DFT results

| crystal | space group | system | theory | strain energy per atom [meV/atom] | stress along the uniaxial loading direction (positive for tension) [GPa] |
|---|---|---|---|---|---|
| BaMg₂Si₂O₇ | C2/c, #15 | ε_[100] = +2%, uniaxial | PET-OMAD-S (machine-learned potential) | 0.992 | 1.151 |